We ran SevenNet-0 (machine-learned potential) on HgRhF6 (R-3) and found that its conventional cell volume (hexagonal axes, 24 atoms) is 355.8 Å³ and its volume per atom is 14.82 Å³.
When Y2VPt3 (R-3m) is calculated with r2SCAN meta-GGA, the conventional cell volume (hexagonal axes) is 336.3 Å³, the number of atoms in the cell is 18 and the volume per atom is 18.68 Å³.
When Mg2Cd2ZnSe5 (Imm2, No. 44) is calculated with CAM-B3LYP+SOC, the conventional cell volume is 533.3 Å³ and the number of formula units Z is 2.
When YRuH3 (Cmcm, No. 63) is calculated with DFT (PBEsol), the conventional cell volume (20 atoms) is 194.8 Å³.
When Mg2ZnTe3 (Cc, No. 9) is calculated with SCAN, the conventional cell volume (Z = 4) is 761.8 Å³ and the volume per atom is 31.74 Å³.
When Ti10FeAs5 (I422) is calculated with r2SCAN meta-GGA, the conventional cell volume (Z = 2) is 493.4 Å³.
We ran PET-OMAD-S+D3(BJ) (machine-learned potential) on Au2Al2SSe3 (C2, No. 5) and found that its conventional cell volume is 338.2 Å³ and its number of formula units Z is 2.
We ran PET-OMAD-S (machine-learned potential) on Nb5Mo (Cmmm, No. 65) and found that its conventional cell volume (Z = 2) is 205.4 Å³.
We ran r2SCAN meta-GGA on CrO(OH) (R3m) and found that its conventional cell volume (hexagonal axes, 12 atoms) is 103.8 Å³.
When ZnPt2O5 (Pnma) is calculated with HSE06 hybrid DFT, the conventional cell volume is 395.5 Å³ and the number of formula units Z is 4.
When Sr2AuN (Cmcm, No. 63) is calculated with DFT (PBEsol), the conventional cell volume is 364.8 Å³ and the number of formula units Z is 4.
We ran r2SCAN meta-GGA on Li2LaYTe4 (P2/m) and found that its conventional cell volume is 244.4 Å³ and its number of formula units Z is 1.